{"compound": "EuGa2O(BO3)2", "space_group": "C2", "method": "r²SCAN", "principal component of the electric field gradient at the europium site [×10²¹ V/m²]": -15.5, "EFG asymmetry parameter η at the Eu site": 0.13, "modulus of the europium nuclear quadrupole coupling e²Qq/h [MHz]": 339, "highest ν_NQR(Eu) [MHz]": 101, "principal component of the electric field gradient at the gallium site [×10²¹ V/m²]": -8.42, "EFG asymmetry parameter η at the Ga site": 0.28}
{"compound": "Ag5Pb2O6", "space_group": "P-31m", "method": "r²SCAN", "density [g/cm³]": 8.80, "formation energy with respect to competing phases [meV atom⁻¹]": -9, "energy of cohesion [eV per atom]": 3.42, "electronic density of states at the Fermi level N(EF) [per eV per atom]": 0.10}
{"compound": "Pd6Se", "space_group": "R-3m, #166", "system": "uniaxially strained by -1% along [1-100]", "method": "r²SCAN", "average volume per atom [Å³ per atom]": 15.4}
{"compound": "barium peroxide (BaO2)", "space_group": "Immm, #71", "method": "MACE-MPA-0 (machine-learned potential)", "lowest optical phonon frequency at Γ (imaginary shown as negative) [cm⁻¹]": 150.5}
{"compound": "Nb5MoSb2", "space_group": "P-4m2, #115", "method": "r²SCAN", "unscreened Drude plasma frequency ħω_p [eV]": 3.26, "minimum unscreened ħω_p over polarizations [eV]": 3.13, "first (lowest) plasmon energy [eV]": 20.41, "solar absorptivity of the opaque material [%]": 39, "luminous transmittance of a 10 nm thick film [%]": 13, "width of the hyperbolic region [eV]": 0.00}
{"compound": "ScZrN", "space_group": "P3m1", "method": "r²SCAN", "Sc 3d orbital occupancy per atom": 1.7, "Sc 3d-band center vs. EF (occupied states) [eV]": -2.13, "Zr 4d orbital occupancy per atom": 2.7, "Zr 4d-band center vs. EF (occupied states) [eV]": -2.07, "N 2p orbital occupancy per atom": 4.1, "N 2p-band center vs. EF (occupied states) [eV]": -4.63}
{"compound": "AgBi2O3F (010)", "space_group": "P21/m, #11", "system": "7.1 Å thin film", "method": "HSEsol+SOC", "surface IP [eV]": 6.11}
{"compound": "TbInZrS5", "space_group": "P21/c, #14", "method": "r2SCAN+rVV10", "average volume per atom [Å³ per atom]": 21.0}
{"compound": "A15 Nb3Te(110) on a monoclinic strontium dialuminate (001) substrate", "method": "r2SCAN+rVV10", "minimum interfacial distance [angstrom]": 2.04, "interfacial dipole energy [eV]": 0.0578}
{"compound": "NiAuIn4", "space_group": "P4/mmm, #123", "method": "r2SCAN, with independent particles", "imaginary refractive index k of the film at 193 nm": 1.73, "optical constant n of the film at a wavelength of 193 nm": 0.78, "absorber thickness for OD = 3 at λ = 193 nm [nm]": 67}
{"compound": "NaAgPb2Cl6", "space_group": "R3, #146", "method": "r2SCAN+rVV10", "average volume per atom [Å³ per atom]": 27.4}
{"compound": "Sr2CuO2F2", "space_group": "I4/mmm, #139", "method": "r²SCAN", "root mean square atomic displacement (Sr, ∥ c, 298 K) [angstrom]": 0.078, "rms vibrational amplitude of strontium in a direction perpendicular to c at 298 K [angstrom]": 0.078, "root mean square atomic displacement (Cu, ∥ c, 298 K) [angstrom]": 0.081, "rms vibrational amplitude of copper in a direction perpendicular to c at 298 K [angstrom]": 0.066, "root mean square atomic displacement (O, ∥ c, 298 K) [angstrom]": 0.100, "rms vibrational amplitude of oxygen in a direction perpendicular to c at 298 K [angstrom]": 0.079}